Calculated properties

W4Te2Se3S3 (space group R3m), carriers: holes by a thermal average over PBEsol's bands (fitted to HSE06's, with spin-orbit coupling) => holes' conductivity mass on HSE06's bands 0.861 mₑ